Calculated properties

[r2SCAN+U] FrPu2F8 (C2/m): E_form = -3.88 eV per atom
[r2SCAN+rVV10] Nb2S9(1-10) surface (#2), outermost layer S, subsurface S and 2 S, from the bulk band edges: surface electron affinity χ = 3.81 eV